Simulation summary

compound	symmetry	system	theory	remark	result
MoCrCoIr	Pmmm	-	r2SCAN meta-GGA	-	calculated E<sub>gap</sub> 0.0 eV
Im-3m Ta(100) on Pna21 ZnSiN2(010)	-	-	r2SCAN+rVV10	this method failed a lab check: work of separation	work of separation W<sub>sep</sub> 3.13 J/m^2
Heusler Co<sub>2</sub>NbAl	Fm-3m	-	r2SCAN meta-GGA	-	relative change in magnetic moment per unit volumetric strain, (dM/M)/(dV/V) 1.24; bulk modulus 201 GPa
Sc6AlSn	P4/mmm	-	optB88-vdW	-	E<sub>form</sub> -0.4 eV per atom
La6BiP2Se3	C2/m	-	r2SCAN+rVV10	metallic, and in good metals electrons carry most of the heat	Pugh ratio (K/G) 1.78; P-wave velocity V<sub>P</sub> 4.41 km s⁻¹; transverse elastic wave velocity v<sub>t</sub> 2.50 km s⁻¹; mean sound velocity v<sub>m</sub> 2.78 km s⁻¹; Debye temperature (Θ<sub>D</sub>) 268 K; minimum lattice thermal conductivity 0.55 W/(m K)
Ca<sub>5</sub>Au<sub>4</sub>Ge	P4/mmm	-	GGA-PBEsol	-	calculated E<sub>gap</sub> 0.0 eV
BeAg2GeS4	I-4, #82	+1.12% shear, axes [110] and [001]	r2SCAN meta-GGA	-	lowest optical phonon frequency at Γ (imaginary shown as negative) 36.81 1/cm; ⟨ε<sub>∞</sub>⟩ 6.452; orientationally averaged refractive index in the long-wavelength limit 2.540
Zn(0001) deposited on Ta<sub>2</sub>O<sub>5</sub>(111)	-	-	r2SCAN+rVV10	-	vertical distance across the interface 2.27 Å
CuScGeSe3	Cmcm	-	r2SCAN meta-GGA	-	m*<sub>h</sub>,a 0.33 mₑ; c-axis hole mass m<sub>h</sub>,c 0.91 mₑ
Sr6Co(CN2)2N3	P21212	at 300 K	r2SCAN meta-GGA	-	lattice thermal conductivity 1.5 W/(m K); lattice thermal conductivity without isotope scattering 1.5 W/(m K); κ<sub>ph</sub> with boundary scattering for 100 nm grains 1.3 W/(m K); phonon thermal diffusivity 0.77 mm²/s; isochoric heat capacity per unit volume 1.89 MJ/(m³ K)
Eu(OH)<sub>2</sub>I	P2<sub>1</sub>/m	-	r2SCAN+rVV10	-	site-resolved magnetic moment (Eu) 6.17 μB; site-resolved magnetic moment (I) -0.05 μB
CsPuTeO<sub>6</sub>	Imma	-	r2SCAN meta-GGA	-	E<sub>form</sub> -2.1 eV per atom